DFT results

PBE0 run on monoclinic ordered AgAlS₁.₅Te₀.₅ (C2) finished: calculated band-gap energy = 3.29 eV
r2SCAN+rVV10 run on tetragonal GaBe₂CuTe₄ (I4̄) finished: calculated band-gap energy = 1.06 eV
DD-RSH-CAM run on trigonal Ca₃Se₂Te (P3̄m1) finished: calculated band-gap energy = 2.74 eV
HSE06 run on Ba2BeAs2 (Ibam) finished: calculated band-gap energy = 1.06 eV